Task: estimate the DFT (PBE) result for tetragonal As2 Ba1 Os2 in No. 139.
Answer: density ρ 10.12 g/cm3, energy relative to competing phases 153 meV per atom, cohesive energy of the solid 5.29 eV/atom and density of states at the Fermi level 0.44 per eV per atom

Q: What does DFT (r2SCAN) give for CaO6 in Pmm2?
A: The density ρ is 2.57 g/cm3, the energy relative to competing phases is 277 meV per atom and the cohesive energy of the solid is 3.40 eV/atom.

Measurements on Ag1 O1 (P21/c) find a density of 7.483 g/cm³ (298 K).
Q: What does DFT (r2SCAN) give for hexagonal Ag1 O1 in No. 180 (treated as non-magnetic)?
A: The density ρ is 7.93 g/cm3, the cohesive energy of the solid is 2.99 eV/atom and the density of states at the Fermi level is 0.46 per eV per atom.

Task: estimate the DFT (r2SCAN) result for tetragonal Fe1 Ir4 Mn1 in No. 99.
Answer: density ρ 17.78 g/cm3, cohesive energy of the solid 6.25 eV/atom and density of states at the Fermi level 0.728 per eV per atom